La2Rh4Ga3 in Cmce, No. 64; DFT (r2SCAN); V/N 18.2 Å³/atom
diamond (C), C self-interstitial adjacent to substitutional Al; hybrid DFT (HSE06) (remark: another spin is within 0.1 eV); net spin moment at charge -1 0 μ_B
ZrTi2In4 in I4/mmm; DFT (r2SCAN); In–In nearest-neighbor distance 2.87 Å; Ti–Ti nearest-neighbor distance 2.89 Å; minimum Zr–In interatomic distance 2.99 Å
HgAsP in P3m1, No. 156; r2SCAN+rVV10 and r2SCAN; centre of the most intense infrared absorption band 340 cm^-1; maximum IR mode intensity 14.7 km/mol; infrared intensity sum 15.7 km/mol; highest polar LO phonon frequency 429 cm^-1
Cs2S2 in Immm; r2SCAN+rVV10; G-modulus 2.6 GPa; Young's modulus 7.4 GPa; Poisson's ratio (μ) 0.42; density 3.30 g/cm3; bulk modulus of elasticity 13.9 GPa; universal anisotropy index (5G_V/G_R + K_V/K_R − 6) 6.7 [experiment: density 3.83 g/cm³]
MgTaNi14 in P4/mmm, No. 123; DFT (r2SCAN); orbital-resolved DOS at E_F for Ta 5d (eV⁻¹ per Ta atom) 0.34; orbital-resolved DOS at E_F for Ni 3d (eV⁻¹ per Ni atom) 0.94
trigonal Li2ZrF6, (10-10) slab, 12.9 Å film; r2SCAN+rVV10; surface energy σ 0.47 J/m2
ordered In0.5Ga1.5O3 in Cm, No. 8, Cl substituting for O, site 2a at 0.31 0 0.41, in the growth that favours it most; r2SCAN with HSE06 band edges (remark: further charges may be stable; The perfect crystal gains by a distortion that a defect or a carrier set off in another calculation, so it is probably unstable at 0 K, and these numbers are for the undistorted form); ΔE_f(q = +1) with the Fermi energy at the VBM -1.33 eV; ΔE_f(q = 0) with the Fermi energy at the VBM 2.00 eV
Ca2IrO3 in Immm; SevenNet-0 (machine-learned potential); lowest Γ-point phonon frequency excluding acoustic modes (imaginary reported as negative) 73.73 cm^-1
Pd15AgBi4 in P4/mmm, No. 123; DFT (r2SCAN); N(E_F) 0.31 per eV per atom
BaCaBi in I4/mmm, No. 139; r2SCAN+rVV10; average volume of barium atoms by Bader partitioning 33.2 Å³; average volume of calcium atoms by Bader partitioning 18.6 Å³; average volume of bismuth atoms by Bader partitioning 59.4 Å³
Ni2ZrSi in Cmcm; DFT (r2SCAN); absolute value of eQV_zz/h at the zirconium nucleus 19.2 MHz; highest ν_NQR(Zr) 5.73 MHz; main component V_zz of the EFG tensor at Si 1.20 ×10²¹ V/m²; η_Q(Si) 0.07